hexagonal Ti6In2Ge (P-62m) by r²SCAN -> magnitude of the Ge quadrupole coupling constant 5.91 MHz, highest Ge NQR frequency 0.948 MHz